First-principles data

TlTiO(PO4) in Pna21 by PBE+D3 (remark: D3 may have made this false) -> ε∞ 4.49